crystal  symmetry  theory  remark  result
cubic Mn1 Pb1  P213  DFT-PBE  not the ground state  cell volume V (Z = 4) 173.1 Å³; volume per atom 21.63 Å³
rhombohedral Al2 Ca1 O7 Sb2  R32  DFT-r2SCAN  -  cell volume V (hexagonal axes, Z = 3) 546.1 Å³
trigonal Mg2 Ni1 O3  P-3m1  DFT-r2SCAN  -  cell volume V (Z = 1) 55.26 Å³
B2 TiZn  -  DFT (LDA)  -  cell volume V 28.85 Å³; number of formula units Z 1
orthorhombic Co2 Ni1 Pd3 Ti6  Cmmm  HSE12  -  cell volume V 336.6 Å³; number of formula units Z 2
triclinic C9H5N  P-1  rVV10  -  cell volume V (30 atoms) 325.3 Å³
tetragonal Cr2 Fe1 Ga1 N1  P4/mmm  DFT-PBEsol  -  cell volume V 52.85 Å³; number of formula units Z 1; volume per atom 10.57 Å³
CuPt-ordered In0.5Al0.5P  R3m  PET-MAD-S 1.6 (machine-learned potential)  -  cell volume V (hexagonal axes, 12 atoms) 276.3 Å³
orthorhombic Al1 Ga1 N2  Pmn21  DFT-PBE  -  cell volume V 89.52 Å³; number of formula units Z 2
cubic Co4 Hf1 Mg1  F-43m  DFT-r2SCAN  -  cell volume V (24 atoms) 319.4 Å³; volume per atom 13.31 Å³
orthorhombic Ag2 Hg1 Se2 Sn1 Te2  Fmm2  DFT-PBEsol  -  cell volume V 961.3 Å³; number of atoms in the cell 32
Ge2S3H2  R-3  HSE06+D3  -  cell volume V (hexagonal axes) 1828 Å³; number of formula units Z 12
hexagonal In1 Pt2 Y1  P63/mmc  DFT-PBEsol  -  cell volume V (Z = 2) 157.8 Å³
YbIn3  Pm-3m  DFT (LDA)  -  cell volume V 90.48 Å³; number of formula units Z 1
tetragonal Cu3 Ge4 La2 Sc1  P-4m2  DFT-r2SCAN  -  cell volume V (Z = 1) 195.0 Å³; volume per atom 19.50 Å³
1T-SnSSe  -  PBEsol+D3  -  cell volume V 69.50 Å³; number of formula units Z 1
cubic Mg1 Mn1 Sc4  F-43m  DFT-PBEsol  -  cell volume V (96 atoms) 2004 Å³
tetragonal As4 Cd1 Ga2 Sn1  I-42m  HSE06+D3  -  cell volume V 391.7 Å³; number of atoms in the cell 16
monoclinic Cd2 S1 Se4 Zn3  Cm  DFT (LDA)  -  cell volume V 465.8 Å³; number of formula units Z 2
orthorhombic C1 Si7  Amm2  DFT-r2SCAN  -  cell volume V (Z = 2) 279.2 Å³
rhombohedral Ba1 La2 O6 Sn1  R3  r²SCAN+rVV10  -  cell volume V (hexagonal axes, Z = 3) 500.0 Å³
tetragonal Cs1 Se1 Tl1  P4/nmm  DFT-HSE06  -  cell volume V 236.8 Å³; number of formula units Z 2
GdCdTiSbO7  Imma  DFT-r2SCAN  -  cell volume V 538.6 Å³; number of formula units Z 4; volume per atom 12.24 Å³
tetragonal Ga1 In1 Ti2  P4/mmm  DFT-HSE06  -  cell volume V 68.51 Å³; number of formula units Z 1; volume per atom 17.13 Å³
MgSnAsP  I212121  DFT-r2SCAN  -  cell volume V (16 atoms) 420.5 Å³
rhombohedral As1 Ba2 Ge1 Pt6  R-3m  DFT-r2SCAN  -  cell volume V (hexagonal axes) 652.2 Å³; number of formula units Z 3
tetragonal Pt1 Y4 Zn3  P4/mmm  DFT-r2SCAN  -  cell volume V (8 atoms) 177.7 Å³
monoclinic La4 Rh2 Sn1  Cc  DFT-r2SCAN  -  cell volume V 796.6 Å³; number of formula units Z 4
Ba4Bi2O  I4mm  r²SCAN+rVV10  -  cell volume V 519.1 Å³; number of atoms in the cell 14
cubic As1 Cu3 S4  P-43m  optPBE-vdW  -  cell volume V 154.0 Å³; number of atoms in the cell 8
BaSr3Zr2S4Te4  Amm2  DFT-HSE06  -  cell volume V (28 atoms) 844.4 Å³; volume per atom 30.16 Å³
YCrO4  I41/amd  r²SCAN+U+rVV10  -  cell volume V (24 atoms) 313.2 Å³; volume per atom 13.05 Å³